Calculated properties

* CuPd2La (space group #62): DFT-r2SCAN La-site V_zz -6.84 ×10²¹ V/m², La quadrupolar asymmetry parameter η_Q 0.02, La NQCC (absolute value) 34.1 MHz, highest nuclear quadrupole resonance frequency of lanthanum 7.30 MHz, Pd-site V_zz 9.62 ×10²¹ V/m², Pd quadrupolar asymmetry parameter η_Q 1
* C12H8ClNO5S (space group #2): r2SCAN+rVV10 N-site V_zz -2.30 ×10²¹ V/m², N quadrupolar asymmetry parameter η_Q 0.09, N NQCC (absolute value) 1.14 MHz, highest nuclear quadrupole resonance frequency of nitrogen 0.879 MHz, S-site V_zz 7.99 ×10²¹ V/m², S quadrupolar asymmetry parameter η_Q 0.07
* Ca2IrCdN (space group P4/mmm): DFT-r2SCAN Ca-site V_zz -3.17 ×10²¹ V/m², Ca quadrupolar asymmetry parameter η_Q 0.91, Ca NQCC (absolute value) 3.13 MHz, highest nuclear quadrupole resonance frequency of calcium 0.611 MHz, Cd-site V_zz -10.4 ×10²¹ V/m², Cd quadrupolar asymmetry parameter η_Q 0.00
* Al4Nb3Ti (space group #31): DFT-r2SCAN Ti-site V_zz 4.65 ×10²¹ V/m², Ti quadrupolar asymmetry parameter η_Q 0.35, Ti NQCC (absolute value) 27.8 MHz, highest nuclear quadrupole resonance frequency of titanium 5.88 MHz